According to DFT (r2SCAN), the (010) facet of orthorhombic O3SrZr (space group Pnma) (top layer SrO, then O, from the bulk band edges) has a surface electron affinity χ of 0.08 eV. According to DFT (r2SCAN), AuRu2Zr3 (space group P4/mmm) has a λ at the reflectance dip of 400 nm and a minimum reflectance of the dip of 43 %.